Calculated properties

crystal & space group & method & remark & result \\
\hline
manganese distannide & I4/mcm & RPBE & in its own antiferromagnetic order & total spin moment per formula unit 0.00 μB \\
TbPd₂Sn & Fm-3m & HSE06 & other calculations of this phase find no net moment & total spin moment 6.12 μB/formula unit \\
Sn₃Ta₂NbSe₃S₃ & P6₃ & r2SCAN+rVV10 & - & total magnetization 0.00 μB per formula unit \\
MgMnPtO4 & Imma & PBE+U & - & magnetic moment 0.00 μB/formula unit \\
BiVS₄ & P-6m2 & PBEsol & another spin order may be lower & total magnetic moment 0.74 μB per formula unit \\
Mn3Fe3Si2 & Im-3m & PBE & - & magnetic moment per formula unit 11.61 μB \\
SrLu2ZnO5 & Immm & HSEsol & - & net magnetic moment 0.00 μB per formula unit \\
MnCrVO₆ & P2₁ & r2SCAN+U & - & total magnetic moment 0.00 μB/formula unit \\
TiV₂MoSe₆ & R3 & PBEsol+SOC & doubtful; another spin order may be lower & magnetic moment 2.24 μB per formula unit \\
Y₃Ni₃Si & Cmcm & r2SCAN & - & magnetic moment 0.00 μB per formula unit \\
Nb₈Fe & Fmmm & r2SCAN+rVV10 & - & net magnetic moment 0.00 μB/formula unit \\
CaLa₄Pb₂GeBi & C2/m & r2SCAN & - & total magnetic moment per formula unit 0.00 μB \\